Simulation summary

Calculations on Cu3TaSSe3 (R3m) with PET-MAD-S 1.6+D3(BJ) (machine-learned potential) yield a directionally averaged lattice thermal conductivity κL at 300 K of 5.453 W/m·K, a κL (⊥ c, 300 K) of 5.378 W/m·K, a κL along the c axis at 300 K of 5.603 W/m·K and a Tr(κL)/3 at 300 K with zero isotopic mass variance of 5.502 W/m·K.
Calculations on GaAlN2 (Pmmn) (at 2 GPa) with PET-MAD-S 1.6 (machine-learned potential) yield a directionally averaged lattice thermal conductivity κL at 300 K of 16.32 W/m·K and a Tr(κL)/3 at 300 K with zero isotopic mass variance of 16.41 W/m·K.
Calculations on Sc2MgSe4 spinel with PET-MAD-S 1.6 (machine-learned potential) yield a directionally averaged lattice thermal conductivity κL at 300 K of 7.835 W/m·K and a Tr(κL)/3 at 300 K with zero isotopic mass variance of 8.057 W/m·K.
With GGA-PBEsol, we obtain for NaMgBN2 (I-4m2) (remark: doubtful) a directionally averaged lattice thermal conductivity κL at 300 K of 7.537 W/m·K, a κL (⊥ c, 300 K) of 9.265 W/m·K, a κL along the c axis at 300 K of 4.080 W/m·K and a Tr(κL)/3 at 300 K with zero isotopic mass variance of 7.579 W/m·K.
With PET-MAD-S 1.6 (machine-learned potential), we obtain for BeCdO2 (I-42d) (at 4.5 GPa) a directionally averaged lattice thermal conductivity κL at 300 K of 8.145 W/m·K, a κL (⊥ c, 300 K) of 8.874 W/m·K, a κL along the c axis at 300 K of 6.685 W/m·K and a Tr(κL)/3 at 300 K with zero isotopic mass variance of 8.306 W/m·K.
With r²SCAN, we obtain for NaGaS2 (P-3m1) (remark: doubtful: two programs disagree under PBEsol) a directionally averaged lattice thermal conductivity κL at 300 K of 2.744 W/m·K, a κL (⊥ c, 300 K) of 3.096 W/m·K, a κL along the c axis at 300 K of 2.041 W/m·K and a Tr(κL)/3 at 300 K with zero isotopic mass variance of 2.749 W/m·K.
With r²SCAN, we obtain for Mg2CdZn2O5 (R-3m) (+1.5% strain applied along the [1-100] axis) (remark: doubtful: the result may have an error that comes from the set-up or the analysis) a directionally averaged lattice thermal conductivity κL at 300 K of 6.065 W/m·K, a κL (⊥ c, 300 K) of 6.840 W/m·K, a κL along the c axis at 300 K of 4.514 W/m·K and a Tr(κL)/3 at 300 K with zero isotopic mass variance of 6.160 W/m·K.
With GGA-PBEsol, we obtain for Si5Ge3 (P-43m) a directionally averaged lattice thermal conductivity κL at 300 K of 74.69 W/m·K and a Tr(κL)/3 at 300 K with zero isotopic mass variance of 87.37 W/m·K.
With PET-OMat-S (machine-learned potential), we obtain for Mg2SeS (P-4m2) (1:1 superlattice) a directionally averaged lattice thermal conductivity κL at 300 K of 16.31 W/m·K, a κL (⊥ c, 300 K) of 17.55 W/m·K, a κL along the c axis at 300 K of 13.83 W/m·K and a Tr(κL)/3 at 300 K with zero isotopic mass variance of 17.24 W/m·K.
With PET-MAD-S 1.6+D3(BJ) (machine-learned potential), we obtain for orthorhombic SiSe2 (at 2 GPa) a directionally averaged lattice thermal conductivity κL at 300 K of 5.117 W/m·K and a Tr(κL)/3 at 300 K with zero isotopic mass variance of 5.311 W/m·K.